Calculated properties

LuPO4 (space group P4/nbm); r2SCAN; unit cell volume: 125.0 Å³; number of formula units Z: 2
TiNb6Mo3 (space group P21/m); r2SCAN; unit cell volume (20 atoms): 340.8 Å³
Ta5V2 (space group R-3m, rhombohedral); PET-OMat-S (machine-learned potential); unit cell volume (hexagonal axes, 21 atoms): 356.7 Å³
FrH2 (space group C2/m, monoclinic); r²SCAN+rVV10; unit cell volume: 313.3 Å³; number of formula units Z: 4
Ga3AlO6 (space group P-1, triclinic); r2SCAN; unit cell volume: 203.4 Å³; number of atoms in the cell: 20
HgSb2 (space group P-3m1); r²SCAN+rVV10; unit cell volume (3 atoms): 86.04 Å³
Na3TaSe4 (space group I-42m, tetragonal); PBEsol; unit cell volume (Z = 2): 510.6 Å³
Ga2Al3N5 (space group C2/m, monoclinic); HSE06; unit cell volume: 173.1 Å³; number of atoms in the cell: 20; volume per atom: 8.657 Å³
Cs2RbCd12As9 (space group Cmmm, orthorhombic); PET-MAD-S 1.6 (machine-learned potential); unit cell volume (48 atoms): 1331 Å³; volume per atom: 27.73 Å³
Pb2SnSTe2 (space group Cm, monoclinic); r2SCAN; unit cell volume (Z = 4): 769.2 Å³
Cs3MoO3F3 (space group R3); r2SCAN; unit cell volume (hexagonal axes): 646.8 Å³; number of atoms in the cell: 30
MgZnSSe (space group R3m, rhombohedral); PBEsol; unit cell volume (hexagonal axes): 539.5 Å³; number of formula units Z: 6
Mn2(PO4)3 (space group R-3, rhombohedral); r²SCAN+U; unit cell volume (hexagonal axes, 102 atoms): 1214 Å³; volume per atom: 11.90 Å³
Nb2Cu (space group I4/mcm); r²SCAN+SOC; unit cell volume (Z = 4): 192.2 Å³; volume per atom: 16.02 Å³
UHg2 (space group P6/mmm, hexagonal); r2SCAN; unit cell volume (Z = 1): 69.61 Å³
CsRbO6Br2 (space group R3m); MACE-MPA-0 (machine-learned potential) (remark: doubtful: it relaxed to a cell whose proportions differ from the given one's by over 8%); unit cell volume (hexagonal axes): 642.5 Å³; number of formula units Z: 3
NbMoSe3Te (space group P3m1, trigonal); optB88-vdW; unit cell volume: 140.3 Å³; number of formula units Z: 1
Fe2(NH3)2S3 (space group C2, monoclinic); r2SCAN; unit cell volume (Z = 2): 387.4 Å³
ZrNiGa (space group P6_3/mmc, hexagonal); optB88-vdW; unit cell volume: 95.97 Å³; number of formula units Z: 2
Ba2ZnO2ClBr (space group I4mm, tetragonal); r²SCAN+D3(BJ)-ATM; unit cell volume (14 atoms): 295.4 Å³
Ca2Ga5Al3 (space group P-4m2); r2SCAN; unit cell volume (10 atoms): 203.0 Å³; volume per atom: 20.30 Å³
MgAgZn2Se4 (space group P1, triclinic); SevenNet-l3i5 (machine-learned potential); unit cell volume (Z = 2): 403.1 Å³; volume per atom: 25.19 Å³
PdS (palladium sulfide) (space group P6_3/mmc, hexagonal); PET-MAD-S 1.6 (machine-learned potential); unit cell volume: 65.44 Å³; number of atoms in the cell: 4
Ru2RhCo3 (space group P3m1, trigonal); PBEsol; unit cell volume (Z = 1): 72.55 Å³
CsPdF3 (space group Pm-3m); r2SCAN; unit cell volume (5 atoms): 83.40 Å³
AuCu5Sn6 (space group P-3m1, trigonal); SevenNet-l3i5 (machine-learned potential); unit cell volume (12 atoms): 240.0 Å³
CaCu2As2 (space group P4/nmm, tetragonal); vdW-DF3-opt2; unit cell volume: 176.4 Å³; number of atoms in the cell: 10; volume per atom: 17.64 Å³
Si3GeS4 (space group Cm); HSE06+D3(BJ); unit cell volume: 347.9 Å³; number of formula units Z: 2; volume per atom: 21.74 Å³
TlTiF4 (space group C2/c); r²SCAN+rVV10; unit cell volume (24 atoms): 358.3 Å³
BaCaZnIn (space group F-43m); vdW-DF-cx; unit cell volume: 487.2 Å³; number of atoms in the cell: 16; volume per atom: 30.45 Å³
Ga4P3As (space group Pmm2, orthorhombic); GFN1-xTB (tight binding); unit cell volume (8 atoms): 182.5 Å³
D024 TiPd3 (space group P6_3/mmc, hexagonal); AM05; unit cell volume (Z = 4): 230.6 Å³